{"compound": "beta-niobium monohydride", "system": "(110) surface, terminated by Nb over NbH2", "method": "r2SCAN meta-GGA", "WF [eV]": 3.95}